Computed values

LuTaGe (space group I4/mmm); DFT (r2SCAN); unit cell volume (12 atoms) 240.4 Å³; volume per atom 20.03 Å³
GaV5F24 (space group P-1); r2SCAN+rVV10; unit cell volume 363.3 Å³; number of atoms in the cell 30
Zr2VAlN (space group P4/mmm); DFT (r2SCAN); unit cell volume (5 atoms) 79.00 Å³
HfWZr2Si4 (space group Pmm2); HISS; unit cell volume (8 atoms) 136.7 Å³
NiFe (space group Pm-3m); PET-OMat-S (machine-learned potential); unit cell volume (2 atoms) 22.89 Å³; volume per atom 11.45 Å³
In4Ga2NPSb4 (space group Pmm2); DFT-PBEsol; unit cell volume (Z = 1) 322.9 Å³
Cs2O8IBr (space group I-4m2); r2SCAN+D3(BJ); unit cell volume (24 atoms) 495.5 Å³
NaBiGe2Cl14 (space group P-31c); vdW-DF-cx; unit cell volume (36 atoms) 1181 Å³
Li4Ag2PoTe2 (space group P-3m1); r2SCAN+D4; unit cell volume (Z = 1) 215.0 Å³; volume per atom 23.89 Å³
Pd2Au (space group Immm); DFT-PBE; unit cell volume (Z = 2) 97.43 Å³
C14 CaMg2; DFT-PBE; unit cell volume 339.0 Å³; number of atoms in the cell 12
ZrNBr (space group R-3m); optB86b-vdW; unit cell volume (hexagonal axes, Z = 6) 337.5 Å³